Simulation summary

Formula, Symmetry, Functional, Result
MgHgO₂, "Pmmn, no. 59", PBEsol, volume of the conventional unit cell (8 atoms) 97.67 Å³; volume per atom 12.21 Å³
Nb₄CN₃, "P3̄m1, no. 164", r2SCAN, conventional cell volume (8 atoms) 88.45 Å³
cerium(IV) germanate (CeGeO₄), "I4₁/a, no. 88", r2SCAN+rVV10, volume of the unit cell (Z = 4) 287.0 Å³
GdMg₃, "Pm3̄m, no. 221", r2SCAN, cell volume V 103.4 Å³; number of atoms in the cell 4
Ni₅Cu, "P4/mmm, no. 123", MEAM (force field), unit cell volume 66.34 Å³; number of formula units Z 1; volume per atom 11.06 Å³
MgCd₃Sn₂O₈, "Pm, no. 6", r2SCAN, conventional cell volume 171.0 Å³; number of formula units Z 1
tungsten(VI) oxide (WO₃), "P4/nmm, no. 129", AM05, volume of the unit cell 112.4 Å³; number of formula units Z 2; volume per atom 14.05 Å³
Mo₃B, "P422, no. 89", r2SCAN, volume of the unit cell 158.8 Å³; number of atoms in the cell 12; volume per atom 13.23 Å³